Simulation summary

r2SCAN predicts that orthorhombic YIrIn$_4$ (Pmma) has an energy above hull of 72 meV/atom, a cohesive energy of 3.93 eV/atom, a states at Fermi level of 0.31 per eV per atom, an unenhanced Sommerfeld coefficient of 4.38 mJ/(mol K²), a density of 9.06 g/cm³ and a formation energy with spin-orbit coupling of -0.449 eV/atom.
r2SCAN predicts that monoclinic La$_8$CoNi$_2$Ir (P2/m) has an energy above hull of 66 meV/atom, a cohesive energy of 4.62 eV/atom, a states at Fermi level of 0.72 per eV per atom, an unenhanced Sommerfeld coefficient of 20.4 mJ/(mol K²), a density of 6.62 g/cm³ and a formation energy with spin-orbit coupling of -0.229 eV/atom.
r2SCAN gives tetragonal Hf$_2$Co$_5$AlB$_2$ (P4/mbm) an energy above hull of 0.0 meV/atom, a cohesive energy of 5.78 eV/atom, a states at Fermi level of 0.27 per eV per atom, an unenhanced Sommerfeld coefficient of 6.4 mJ/(mol K²), a density of 10.3 g/cm³ and a formation energy with spin-orbit coupling of -0.552 eV/atom.
r2SCAN+rVV10 gives tetragonal Sr$_2$Ag$_3$AuSb$_4$ (P-4m2) an energy above hull of 68 meV/atom, a cohesive energy of 3.33 eV/atom, a states at Fermi level of 0.26 per eV per atom, an unenhanced Sommerfeld coefficient of 6.1 mJ/(mol K²), a density of 7.67 g/cm³ and a formation energy with spin-orbit coupling of -0.492 eV/atom.
r2SCAN predicts that ZrNiGeAs (P4/nmm) has an energy above hull of 59 meV/atom, a cohesive energy of 5.01 eV/atom, a states at Fermi level of 0.71 per eV per atom, an unenhanced Sommerfeld coefficient of 6.72 mJ/(mol K²) and a density of 7.68 g/cm³.
r2SCAN predicts that tetragonal Pt$_2$AuGa$_2$ (P4/mbm) has an energy above hull of 69 meV/atom, a cohesive energy of 4.59 eV/atom, a states at Fermi level of 0.21 per eV per atom, an unenhanced Sommerfeld coefficient of 2.45 mJ/(mol K²), a density of 15.36 g/cm³ and a formation energy with spin-orbit coupling of -0.471 eV/atom.
r2SCAN predicts that orthorhombic Hf$_2$TaCo$_2$ (Immm) has an energy above hull of 152 meV/atom, a cohesive energy of 6.21 eV/atom, a states at Fermi level of 0.87 per eV per atom, an unenhanced Sommerfeld coefficient of 10.30 mJ/(mol K²), a density of 13.24 g/cm³ and a formation energy with spin-orbit coupling of -0.192 eV/atom.
r2SCAN predicts that hexagonal Nb$_4$CP$_2$ (P-62m) has an energy above hull of 3 meV/atom, a cohesive energy of 6.65 eV/atom, a states at Fermi level of 0.51 per eV per atom, an unenhanced Sommerfeld coefficient of 8.47 mJ/(mol K²) and a density of 7.27 g/cm³.
r2SCAN predicts that tetragonal AcRhPN (P4/nmm) has an energy above hull of 0.0 meV/atom, a cohesive energy of 5.58 eV/atom, a states at Fermi level of 0.48 per eV per atom, an unenhanced Sommerfeld coefficient of 4.48 mJ/(mol K²), a density of 9.25 g/cm³ and a formation energy with spin-orbit coupling of -1.290 eV/atom.
r2SCAN gives trigonal Nb$_{10}$Ge$_7$ (P-3m1) an energy above hull of 5 meV/atom, a cohesive energy of 5.90 eV/atom, a states at Fermi level of 0.44 per eV per atom, an unenhanced Sommerfeld coefficient of 17.5 mJ/(mol K²) and a density of 8.39 g/cm³.
r2SCAN gives orthorhombic Y$_3$Ga$_8$Al$_3$ (Immm) an energy above hull of 29 meV/atom, a cohesive energy of 3.75 eV/atom, a states at Fermi level of 0.25 per eV per atom, an unenhanced Sommerfeld coefficient of 8.3 mJ/(mol K²) and a density of 5.75 g/cm³.
r2SCAN predicts that orthorhombic Mg$_4$TiAu$_5$ (Pmmm) has an energy above hull of 13 meV/atom, a cohesive energy of 3.44 eV/atom, a states at Fermi level of 0.37 per eV per atom, an unenhanced Sommerfeld coefficient of 8.7 mJ/(mol K²), a density of 10.79 g/cm³ and a formation energy with spin-orbit coupling of -0.586 eV/atom.
r2SCAN gives LaTaIr2Al (I-4m2) an energy above hull of 13 meV/atom, a cohesive energy of 6.77 eV/atom, a states at Fermi level of 1.20 per eV per atom, an unenhanced Sommerfeld coefficient of 14.15 mJ/(mol K²), a density of 12.17 g/cm³ and a formation energy with spin-orbit coupling of -0.830 eV/atom.
r2SCAN+rVV10 gives orthorhombic GaBi (Fmmm) an energy above hull of 173 meV/atom, a cohesive energy of 2.62 eV/atom, a states at Fermi level of 0.42 per eV per atom, an unenhanced Sommerfeld coefficient of 1.98 mJ/(mol K²), a density of 9.00 g/cm³ and a formation energy with spin-orbit coupling of 0.178 eV/atom.
r2SCAN gives tetragonal Rh$_2$PdSb (I4/mmm) an energy above hull of 64 meV/atom, a cohesive energy of 4.66 eV/atom, a states at Fermi level of 0.88 per eV per atom, an unenhanced Sommerfeld coefficient of 8.36 mJ/(mol K²), a density of 11.67 g/cm³ and a formation energy with spin-orbit coupling of -0.275 eV/atom.
r2SCAN gives AgAuIn2O4 (P-6m2) an energy above hull of 19 meV/atom, a cohesive energy of 4.01 eV/atom, a states at Fermi level of 0.02 per eV per atom, an unenhanced Sommerfeld coefficient of 0.48 mJ/(mol K²), a density of 8.42 g/cm³ and a formation energy with spin-orbit coupling of -1.200 eV/atom.